InSc$_2$N$_3$ (space group P3m1) by MACE-MPA-0 (machine-learned potential) → cell volume V (Z = 1) 90.91 Å³